## NiPt3Ge4 (No. 6)
r²SCAN results
shear modulus: 63.8 GPa
Young modulus: 168 GPa
Poisson ratio: 0.32
mass per unit volume: 12.4 g/cm3
bulk modulus under hydrostatic loading: 156 GPa
elastic anisotropy index Aᵁ: 0.34